DFT results

At the r2SCAN+rVV10 level, Cd3BeSe4 (cadmium beryllium selenide) (No. 215) shows a cadmium 4d occupation number per atom of 10, a centroid of the occupied Cd 4d PDOS (E_VBM = 0) of -7.81 eV, a selenium 4p occupation number per atom of 5.0 and a centroid of the occupied Se 4p PDOS (E_VBM = 0) of -2.09 eV. At the r2SCAN level, intermetallic SrPt2Sn2 (No. 12) shows an unscreened Drude plasma energy of 4.50 eV, an unscreened plasma energy (minimum over polarisation directions) of 4.25 eV, a first (lowest) plasmon energy of 12.61 eV, a plasmonic quality factor −ε1/ε2 at 633 nm of 0.31, a total solar absorptance of an opaque surface of 43 % and a daylight transmission at 10 nm thickness of 35 %. According to r2SCAN, intermetallic RhPd2Zn3Ga3 (No. 189) has a principal component of the electric field gradient at the rhodium site of 3.06 ×10²¹ V/m², an electric field gradient asymmetry η at the rhodium nucleus of 0.00, a principal component of the electric field gradient at the palladium site of -2.48 ×10²¹ V/m², an electric field gradient asymmetry η at the palladium nucleus of 0.00, a Pd quadrupolar coupling magnitude of 39.6 MHz and a highest Pd NQR frequency of 11.9 MHz. At the r2SCAN+U level, AgNiAuF6 (silver nickel gold fluoride) (No. 163) (300 K) shows a median phonon mean free path for heat conduction of 11 nm, a median group speed of heat-conducting phonon modes of 1.4 km/s and a median τ of heat-carrying phonons of 5.7 ps.